[r2SCAN+U] La2CoInO6 [P21/c]: heat capacity at constant volume (50 K) = 34 J/(mol K), heat capacity at constant volume (100 K) = 88 J/(mol K), heat capacity at constant volume (200 K) = 164 J/(mol K), heat capacity at constant volume (298 K) = 200 J/(mol K), heat capacity at constant volume (600 K) = 235 J/(mol K), heat capacity at constant volume (1000 K) = 244 J/(mol K)
[r2SCAN] ordered Ba0.8Ca0.2F2 [I4/m]: heat capacity at constant volume (50 K) = 16.8 J/(mol K), heat capacity at constant volume (100 K) = 42.0 J/(mol K), heat capacity at constant volume (200 K) = 63.0 J/(mol K), heat capacity at constant volume (298 K) = 69.0 J/(mol K), heat capacity at constant volume (600 K) = 73.2 J/(mol K), heat capacity at constant volume (1000 K) = 74.4 J/(mol K)
[r2SCAN+rVV10] BaP3 [P2_1/c]: heat capacity at constant volume (50 K) = 28.8 J/(mol K), heat capacity at constant volume (100 K) = 54.0 J/(mol K), heat capacity at constant volume (200 K) = 78.4 J/(mol K), heat capacity at constant volume (298 K) = 88.4 J/(mol K), heat capacity at constant volume (600 K) = 96.4 J/(mol K), heat capacity at constant volume (1000 K) = 98.4 J/(mol K)
[r2SCAN] MnInCrS4 [Imma]: heat capacity at constant volume (50 K) = 32.2 J/(mol K), heat capacity at constant volume (100 K) = 85.4 J/(mol K), heat capacity at constant volume (200 K) = 140.0 J/(mol K), heat capacity at constant volume (298 K) = 157.5 J/(mol K), heat capacity at constant volume (600 K) = 170.1 J/(mol K), heat capacity at constant volume (1000 K) = 172.9 J/(mol K)
[r2SCAN+rVV10] Re3TlSe4Cl2 [P-1]: heat capacity at constant volume (50 K) = 73 J/(mol K), heat capacity at constant volume (100 K) = 152 J/(mol K), heat capacity at constant volume (200 K) = 215 J/(mol K), heat capacity at constant volume (298 K) = 233 J/(mol K), heat capacity at constant volume (600 K) = 245 J/(mol K), heat capacity at constant volume (1000 K) = 248 J/(mol K)
[r2SCAN] SnMn2S4 [Cmmm]: heat capacity at constant volume (50 K) = 41.3 J/(mol K), heat capacity at constant volume (100 K) = 98.7 J/(mol K), heat capacity at constant volume (200 K) = 147.0 J/(mol K), heat capacity at constant volume (298 K) = 161.0 J/(mol K), heat capacity at constant volume (600 K) = 170.8 J/(mol K), heat capacity at constant volume (1000 K) = 173.6 J/(mol K)
[r2SCAN] Zr4Fe2N [Fd-3m]: heat capacity at constant volume (50 K) = 37.1 J/(mol K), heat capacity at constant volume (100 K) = 95.2 J/(mol K), heat capacity at constant volume (200 K) = 142.1 J/(mol K), heat capacity at constant volume (298 K) = 157.5 J/(mol K), heat capacity at constant volume (600 K) = 170.1 J/(mol K), heat capacity at constant volume (1000 K) = 172.9 J/(mol K)
[r2SCAN+rVV10] MnCu2GeTe4 [I-42m]: heat capacity at constant volume (50 K) = 83.2 J/(mol K), heat capacity at constant volume (100 K) = 146.4 J/(mol K), heat capacity at constant volume (200 K) = 183.2 J/(mol K), heat capacity at constant volume (298 K) = 192.0 J/(mol K), heat capacity at constant volume (600 K) = 197.6 J/(mol K), heat capacity at constant volume (1000 K) = 199.2 J/(mol K)
[r2SCAN] α-Cs2MoO4 [Pnma]: heat capacity at constant volume (50 K) = 72.8 J/(mol K), heat capacity at constant volume (100 K) = 100.8 J/(mol K), heat capacity at constant volume (200 K) = 127.4 J/(mol K), heat capacity at constant volume (298 K) = 142.1 J/(mol K), heat capacity at constant volume (600 K) = 162.4 J/(mol K), heat capacity at constant volume (1000 K) = 170.1 J/(mol K)
[r2SCAN] gallium arsenate (GaAsO4) [I4_1md]: heat capacity at constant volume (50 K) = 7.8 J/(mol K), heat capacity at constant volume (100 K) = 33.0 J/(mol K), heat capacity at constant volume (200 K) = 76.8 J/(mol K), heat capacity at constant volume (298 K) = 103.8 J/(mol K), heat capacity at constant volume (600 K) = 135.0 J/(mol K), heat capacity at constant volume (1000 K) = 144.0 J/(mol K) [expt.: GaAsO4 (P3121): heat capacity = 118.26 J/(mol K) (298 K)]
[r2SCAN] AgMgY [P-62m]: heat capacity at constant volume (50 K) = 30.3 J/(mol K), heat capacity at constant volume (100 K) = 54.3 J/(mol K), heat capacity at constant volume (200 K) = 68.4 J/(mol K), heat capacity at constant volume (298 K) = 71.7 J/(mol K), heat capacity at constant volume (600 K) = 74.1 J/(mol K), heat capacity at constant volume (1000 K) = 74.4 J/(mol K)
[r2SCAN+rVV10] FeKSe2 [C2/c]: heat capacity at constant volume (50 K) = 41.6 J/(mol K), heat capacity at constant volume (100 K) = 70.4 J/(mol K), heat capacity at constant volume (200 K) = 89.6 J/(mol K), heat capacity at constant volume (298 K) = 94.8 J/(mol K), heat capacity at constant volume (600 K) = 98.4 J/(mol K), heat capacity at constant volume (1000 K) = 99.2 J/(mol K)
[r2SCAN] RhMgLa2O6 [P2_1/c]: heat capacity at constant volume (50 K) = 33 J/(mol K), heat capacity at constant volume (100 K) = 86 J/(mol K), heat capacity at constant volume (200 K) = 162 J/(mol K), heat capacity at constant volume (298 K) = 200 J/(mol K), heat capacity at constant volume (600 K) = 235 J/(mol K), heat capacity at constant volume (1000 K) = 244 J/(mol K)
[r2SCAN+rVV10] BeCu2GeTe4 [I-4]: heat capacity at constant volume (50 K) = 72.8 J/(mol K), heat capacity at constant volume (100 K) = 130.4 J/(mol K), heat capacity at constant volume (200 K) = 172.0 J/(mol K), heat capacity at constant volume (298 K) = 185.6 J/(mol K), heat capacity at constant volume (600 K) = 196.0 J/(mol K), heat capacity at constant volume (1000 K) = 198.4 J/(mol K)
[r2SCAN] calcium monophosphide (CaP) [P-62m]: heat capacity at constant volume (50 K) = 8.0 J/(mol K), heat capacity at constant volume (100 K) = 25.6 J/(mol K), heat capacity at constant volume (200 K) = 40.8 J/(mol K), heat capacity at constant volume (298 K) = 45.4 J/(mol K), heat capacity at constant volume (600 K) = 48.6 J/(mol K), heat capacity at constant volume (1000 K) = 49.4 J/(mol K)
[r2SCAN] ordered Hf0.5Ti0.5N [P4/mmm]: heat capacity at constant volume (50 K) = 5.8 J/(mol K), heat capacity at constant volume (100 K) = 16.6 J/(mol K), heat capacity at constant volume (200 K) = 31.0 J/(mol K), heat capacity at constant volume (298 K) = 38.8 J/(mol K), heat capacity at constant volume (600 K) = 46.6 J/(mol K), heat capacity at constant volume (1000 K) = 48.6 J/(mol K)
[r2SCAN] Sr6YAlB6O18 [R-3]: heat capacity at constant volume (50 K) = 90 J/(mol K), heat capacity at constant volume (100 K) = 243 J/(mol K), heat capacity at constant volume (200 K) = 429 J/(mol K), heat capacity at constant volume (298 K) = 534 J/(mol K), heat capacity at constant volume (600 K) = 688 J/(mol K), heat capacity at constant volume (1000 K) = 752 J/(mol K)
[r2SCAN] lanthanum orthoantimonate (LaSbO4) [P2_1/c]: heat capacity at constant volume (50 K) = 22.2 J/(mol K), heat capacity at constant volume (100 K) = 51.6 J/(mol K), heat capacity at constant volume (200 K) = 92.4 J/(mol K), heat capacity at constant volume (298 K) = 115.2 J/(mol K), heat capacity at constant volume (600 K) = 139.2 J/(mol K), heat capacity at constant volume (1000 K) = 145.8 J/(mol K)
[r2SCAN+rVV10] MgPSeS2 [C2/m]: heat capacity at constant volume (50 K) = 23.0 J/(mol K), heat capacity at constant volume (100 K) = 57.5 J/(mol K), heat capacity at constant volume (200 K) = 93.0 J/(mol K), heat capacity at constant volume (298 K) = 107.5 J/(mol K), heat capacity at constant volume (600 K) = 119.5 J/(mol K), heat capacity at constant volume (1000 K) = 123.0 J/(mol K)
[r2SCAN] Ag3NSeO3 [R3c]: heat capacity at constant volume (50 K) = 65.6 J/(mol K), heat capacity at constant volume (100 K) = 100.0 J/(mol K), heat capacity at constant volume (200 K) = 139.2 J/(mol K), heat capacity at constant volume (298 K) = 161.6 J/(mol K), heat capacity at constant volume (600 K) = 187.2 J/(mol K), heat capacity at constant volume (1000 K) = 194.4 J/(mol K)
[r2SCAN+U] CrNbO4 [I41md]: heat capacity at constant volume (50 K) = 9.6 J/(mol K), heat capacity at constant volume (100 K) = 36.0 J/(mol K), heat capacity at constant volume (200 K) = 83.4 J/(mol K), heat capacity at constant volume (298 K) = 109.8 J/(mol K), heat capacity at constant volume (600 K) = 137.4 J/(mol K), heat capacity at constant volume (1000 K) = 145.2 J/(mol K)
[r2SCAN+rVV10] ordered SrSe0.25S0.75 [C2/m]: heat capacity at constant volume (50 K) = 15.6 J/(mol K), heat capacity at constant volume (100 K) = 33.8 J/(mol K), heat capacity at constant volume (200 K) = 44.8 J/(mol K), heat capacity at constant volume (298 K) = 47.4 J/(mol K), heat capacity at constant volume (600 K) = 49.2 J/(mol K), heat capacity at constant volume (1000 K) = 49.6 J/(mol K)
[r2SCAN] Co2VGa [Fm-3m]: heat capacity at constant volume (50 K) = 12.8 J/(mol K), heat capacity at constant volume (100 K) = 48.8 J/(mol K), heat capacity at constant volume (200 K) = 81.6 J/(mol K), heat capacity at constant volume (298 K) = 90.8 J/(mol K), heat capacity at constant volume (600 K) = 97.6 J/(mol K), heat capacity at constant volume (1000 K) = 98.8 J/(mol K)
[r2SCAN+U] double perovskite FeCa2SbO6: heat capacity at constant volume (50 K) = 21 J/(mol K), heat capacity at constant volume (100 K) = 76 J/(mol K), heat capacity at constant volume (200 K) = 156 J/(mol K), heat capacity at constant volume (298 K) = 195 J/(mol K), heat capacity at constant volume (600 K) = 233 J/(mol K), heat capacity at constant volume (1000 K) = 243 J/(mol K)